Computed values

At the DFT (r2SCAN) level, the Co-Pd-Ag compound CoPd2Ag in P-6m2 shows a bulk modulus B of 156 GPa.
According to GW (G0W0@PBEsol), Co in Fm-3m has a calculated bandgap of 0.0 eV. When it is measured, the band gap is 0 eV (A1, metallic, no gap).
At the DFT (r2SCAN) level, vimsite (calcium metaborate dihydrate) shows an average net Bader charge per Ca atom of 1.67 e, an average net Bader charge per H atom of 0.60 e, an average net Bader charge per B atom of 2.43 e and an average net Bader charge per O atom of -1.49 e.
At the r²SCAN+rVV10 level, the lanthanum gallium chloride La7GaCl12 in R-3 shows a total magnetic moment per atom of 0.0 Bohr magnetons per atom.
At the DFT (r2SCAN) level, the scandium ruthenium telluride Sc4RuTe in P21/m shows a mean atomic volume of 22 A^3/atom.
According to r²SCAN+rVV10, RhGeTe in Pbca has a bulk modulus B of 124 GPa.
At the DFT (r2SCAN) level, the Pd-Al-Sn compound Pd2AlSn4 in R-3m shows a bulk modulus B of 85 GPa.
According to r²SCAN+U, the thallium cobalt gallium oxide TlCoGaO4 in Imma has a calculated minimum direct energy gap of 0.62 eV and a calculated SOC-corrected band gap of 0.62 eV.
According to r²SCAN with HSE06 band edges, a vacancy on the O sublattice (V_O) in lanthanum oxyorthosilicate in C2/c (Wyckoff position 8f (0.02, 0.09, 0.89), at the chemical potential limit most favorable to the defect) (remark: further charges may be stable) has an energy of defect formation with the Fermi level at the gap centre of -0.31 eV.
At the DFT (r2SCAN) level, the (2 0 -1) surface of Mg-Ru compound Mg5Ru in C2/m shows a surface energy σ of 0.9 J/m^2.
According to DFT (LDA), the tin hydride SnH8 in I-4m2 (at 1 GPa) has a CBM effective mass of 0.33 m_e.
According to DFT (r2SCAN), the molybdenum silver carbide Mo6AgC in P4/nmm has a total magnetic moment per atom of 0.0 Bohr magnetons per atom.